DFT results

At the r²SCAN with spin–orbit coupling level, Mg2Ge2As3P in C2 shows a 900 K thermoelectric power (TEP) without doping of -160 μV K⁻¹.
At the r²SCAN with spin–orbit coupling level, La2OTe2 in Ibam, orthorhombic (remark: The undoped crystal's own electrons and holes change the coefficient by 10 μV/K or more up to 10¹⁸ per cm³ at 600 K and up to 10¹⁹ at 900 K, and the second set's often at heavier doping and lower temperature too. Those values, of which some even have their sign reversed, hang on the gap, and on giving electrons and holes the same relaxation time. r2SCAN usually makes a gap too narrow. HSE06 gives these bands a gap of 0.59 eV) shows a Seebeck tensor component Scc at room temperature without doping of 59 μV K⁻¹, a Seebeck tensor component Scc at 600 K without doping of 13 μV K⁻¹ and a Seebeck tensor component Scc at 900 K without doping of -11 μV K⁻¹.
According to r²SCAN with spin–orbit coupling, CaLaCuSe2S in Cmcm, orthorhombic has a 900 K thermoelectric power (TEP) without doping of -430 μV K⁻¹.
According to HSE06 with spin–orbit coupling, ZrRu3C in Pm-3m has a 300 K thermoelectric power (TEP) without doping of 0 μV K⁻¹, a 600 K thermoelectric power (TEP) without doping of 0 μV K⁻¹ and a 900 K thermoelectric power (TEP) without doping of 1 μV K⁻¹.
According to HSE06 with spin–orbit coupling, stannite Cu2BeSnS4 has a 600 K thermoelectric power (TEP) without doping of -429 μV K⁻¹ and a 900 K thermoelectric power (TEP) without doping of -279 μV K⁻¹.
According to HSE06 with spin–orbit coupling, MgSn2O3 in Pnma, orthorhombic has a 900 K thermoelectric power (TEP) without doping of -195 μV K⁻¹.
According to r²SCAN with spin–orbit coupling, ordered W0.25Mo0.75SeS in P3m1, trigonal (remark: The undoped crystal's own electrons and holes change the coefficient by 10 μV/K or more up to 10¹⁸ per cm³ at 600 K and up to 10¹⁹ at 900 K, and the second set's often at heavier doping and lower temperature too. Those values hang on the gap, and on giving electrons and holes the same relaxation time. r2SCAN usually makes a gap too narrow. HSE06 gives these bands a gap of 0.90 eV) has a 300 K thermoelectric power (TEP) without doping of -240 μV K⁻¹, a 600 K thermoelectric power (TEP) without doping of -114 μV K⁻¹ and a 900 K thermoelectric power (TEP) without doping of -67 μV K⁻¹.
According to r²SCAN with spin–orbit coupling, Ag5(PO4)Se in P4/nmm, tetragonal (remark: The undoped crystal's own electrons and holes change the coefficient by 10 μV/K or more up to 10¹⁸ per cm³ at 600 K and up to 10¹⁹ at 900 K, and the second set's often at heavier doping and lower temperature too. Those values hang on the gap, and on giving electrons and holes the same relaxation time. r2SCAN usually makes a gap too narrow. HSE06 gives these bands a gap of 1.34 eV) has an intrinsic a-axis thermopower at 600 K of -76 μV K⁻¹, an intrinsic a-axis thermopower at 900 K of -28 μV K⁻¹, a Seebeck tensor component Scc at 600 K without doping of -360 μV K⁻¹ and a Seebeck tensor component Scc at 900 K without doping of -275 μV K⁻¹.
At the r²SCAN with spin–orbit coupling level, Mg4SnGe in R-3m (remark: The undoped crystal's own electrons and holes change the coefficient by 10 μV/K or more up to 10¹⁹ per cm³ at 300 K, up to 10¹⁹ at 600 K and up to 10²⁰ at 900 K, and the second set's often at heavier doping and lower temperature too. Those values, of which some even have their sign reversed, hang on the gap, and on giving electrons and holes the same relaxation time. r2SCAN usually makes a gap too narrow. HSE06 gives these bands a gap of 0.13 eV) shows a 300 K thermoelectric power (TEP) without doping of -51 μV K⁻¹, a 600 K thermoelectric power (TEP) without doping of -60 μV K⁻¹ and a 900 K thermoelectric power (TEP) without doping of -71 μV K⁻¹.
At the HSE06 with spin–orbit coupling level, Pb2Te3 in C2/c, monoclinic shows an undoped Seebeck coefficient along the best-conducting direction at room temperature of 195 μV K⁻¹, an undoped Seebeck coefficient along the best-conducting direction at 600 K of 129 μV K⁻¹, an undoped Seebeck coefficient along the best-conducting direction at 900 K of 104 μV K⁻¹, a thermoelectric power of the undoped crystal along its second-best conducting axis at room temperature of -458 μV K⁻¹, a thermoelectric power of the undoped crystal along its second-best conducting axis at 600 K of -200 μV K⁻¹ and a thermoelectric power of the undoped crystal along its second-best conducting axis at 900 K of -108 μV K⁻¹.
At the r²SCAN with spin–orbit coupling level, LaMgAuP2 in P3m1, trigonal (remark: The undoped crystal's own electrons and holes change the coefficient by 10 μV/K or more up to 10¹⁸ per cm³ at 600 K and up to 10¹⁹ at 900 K, and the second set's often at heavier doping and lower temperature too. Those values hang on the gap, and on giving electrons and holes the same relaxation time. r2SCAN usually makes a gap too narrow. HSE06 gives these bands a gap of 0.81 eV) shows a 600 K thermoelectric power (TEP) without doping of -14 μV K⁻¹.
According to HSE06 with spin–orbit coupling, AuP in Imma, orthorhombic has an intrinsic a-axis thermopower at 900 K of -110 μV K⁻¹, a Seebeck tensor component Sbb at 900 K without doping of -536 μV K⁻¹ and a Seebeck tensor component Scc at 900 K without doping of -308 μV K⁻¹.
At the r²SCAN with spin–orbit coupling level, BiCuO2 in C2/m, monoclinic (remark: The undoped crystal's own electrons and holes change the coefficient by 10 μV/K or more up to 10¹⁹ per cm³ at 900 K, and the second set's often at heavier doping and lower temperature too. Those values, of which some even have their sign reversed, hang on the gap, and on giving electrons and holes the same relaxation time. r2SCAN usually makes a gap too narrow. HSE06 gives these bands a gap of 1.86 eV) shows a 600 K thermoelectric power (TEP) without doping of -651 μV K⁻¹ and a 900 K thermoelectric power (TEP) without doping of -454 μV K⁻¹.
At the HSE06 with spin–orbit coupling level, Ag2Te2O7 in Imma, orthorhombic shows a 600 K thermoelectric power (TEP) without doping of -487 μV K⁻¹ and a 900 K thermoelectric power (TEP) without doping of -345 μV K⁻¹.
According to r²SCAN with spin–orbit coupling, Ag6MgF8 in R-3, rhombohedral (remark: The undoped crystal's own electrons and holes change the coefficient by 10 μV/K or more up to 10¹⁸ per cm³ at 600 K and up to 10²⁰ at 900 K, and the second set's often at heavier doping and lower temperature too. Those values, of which some even have their sign reversed, hang on the gap, and on giving electrons and holes the same relaxation time. r2SCAN usually makes a gap too narrow. HSE06 gives these bands a gap of 2.28 eV; The holes are so heavy that they may hop rather than move in bands, which the calculation assumes) has an intrinsic a-axis thermopower at 600 K of -762 μV K⁻¹, an intrinsic a-axis thermopower at 900 K of -509 μV K⁻¹, a Seebeck tensor component Scc at 600 K without doping of -764 μV K⁻¹ and a Seebeck tensor component Scc at 900 K without doping of -511 μV K⁻¹.
According to r²SCAN with spin–orbit coupling, Ca2ZnAsN in P2_1/m, monoclinic (remark: The undoped crystal's own electrons and holes change the coefficient by 10 μV/K or more up to 10¹⁸ per cm³ at 900 K, and the second set's often at heavier doping and lower temperature too. Those values hang on the gap, and on giving electrons and holes the same relaxation time. r2SCAN usually makes a gap too narrow. HSE06 gives these bands a gap of 1.45 eV) has an undoped Seebeck coefficient along the best-conducting direction at 600 K of 692 μV K⁻¹, an undoped Seebeck coefficient along the best-conducting direction at 900 K of 491 μV K⁻¹, a thermoelectric power of the undoped crystal along its second-best conducting axis at 600 K of -134 μV K⁻¹, a thermoelectric power of the undoped crystal along its second-best conducting axis at 900 K of -93 μV K⁻¹, a thermoelectric power of the undoped crystal along its least conducting principal axis at 600 K of -148 μV K⁻¹ and a thermoelectric power of the undoped crystal along its least conducting principal axis at 900 K of -162 μV K⁻¹.